First-principles data

When the Au(001)/Y₂O₃(110) (bixbyite type) interface is calculated with r2SCAN+rVV10 (remark: this method failed a lab check: a work of adhesion's change between two substrates), the work of separation W_sep is 1.05 J/m^2, the effective work of adhesion min(W_sep, 2γ_metal) is 1.05 J/m^2 and the wetting angle θ is 104 °.
We ran r2SCAN+rVV10 on TbMg(110)/GeSe(001) (remark: this method failed a lab check: work of separation) and found that its work of separation W_sep is 2.55 J/m^2.